Simulation summary

Crystal & Space group & System & Theory & Remark & Result \\
\hline
C₁₄H₁₅F₆IrO & P-1 & - & r2SCAN+rVV10 & - & calculated minimum vertical band gap in the presence of SOC 2.59 eV \\
ZnBeSe₂ & Pna2₁ & - & DFT (r2SCAN) & - & calculated bandgap energy 3.17 eV \\
BiGaCr₂S₆ & P2₁/m & T/K = 600 & DFT (r2SCAN) & - & median mean free path Λ of thermal energy carriers 15 nm; median group velocity of heat-carrying phonons 2.0 km s⁻¹; median lifetime of heat-carrying phonons 6.6 ps \\
Hg₂ZnTe₃ & Cc & Vac_Hg center, 4a site (0, 0.08, 0), most favorable growth conditions for the defect & r2SCAN+rVV10 with HSE06 band edges & further charges may be stable & defect formation enthalpy with the Fermi energy at midgap 0.93 eV \\